| Crystal | Symmetry | Theory | Result |
|---|---|---|---|
| FeVMoO7 | P2/m | DFT (PBE) | volume of the conventional unit cell 667.8 Å³; number of atoms in the cell 20 |
| Ag$_{2}$PSe$_{3}$ | C2/m, monoclinic | r2SCAN meta-GGA | volume of the conventional unit cell 584.4 Å³; number of formula units Z 4 |